First-principles data

## C2 Ge1 P1 V4 (#187)
r²SCAN results
spectral width of the hyperbolic regime: 0.00 eV
mean imaginary dielectric constant ε₂ due to interband transitions at wavelengths of 800 to 2500 nm: 35

## Ra2TeSe2 (I4/mmm)
HSE results
calculated minimum direct band gap: 2.56 eV
calculated SOC-corrected band gap: 1.89 eV
calculated minimum vertical band gap in the presence of SOC: 2.37 eV